DFT results

| Crystal | Method | Remark | Result |
|---|---|---|---|
| P6<sub>3</sub>/mmc Ru (0001) on I4/mmm In (001) | r2SCAN+rVV10 | - | work of separation per unit area 3.00 J m-2; shortest nearest-neighbour distance across the interface 2.70 Å; work function of Ru minus that of In 0.95 eV |
| RuAl (110) coating on MgO (110) | r2SCAN+rVV10 | this method failed a lab check: a work of adhesion's change between two substrates | interface separation energy 2.23 J m-2; work of adhesion (capped at twice the metal surface energy) 2.23 J m-2; wetting angle θ 100 degrees |
| P6<sub>3</sub>/mmc Ti<sub>3</sub>AlC<sub>2</sub> (0001) on R-3m PdCoO<sub>2</sub> (01-15) | r2SCAN+rVV10 | - | work of separation per unit area 4.90 J m-2; shortest nearest-neighbour distance across the interface 1.90 Å; work function of Ti<sub>3</sub>AlC<sub>2</sub> minus that of PdCoO<sub>2</sub> -1.11 eV |
| P6/mmm TaB<sub>2</sub> (10-12) on P-1 In<sub>4</sub>Sn<sub>3</sub>O<sub>12</sub> (01-1) | r2SCAN+rVV10 | this method failed a lab check: work of separation | work of separation per unit area 2.67 J m-2 |